Cu3O2(SO4) (P21) was studied in r2SCAN+U, where its mean Bader charge on copper atoms equals 1.22 e, its mean Bader charge on sulfur atoms equals 4.04 e and its mean Bader charge on oxygen atoms equals -1.29 e.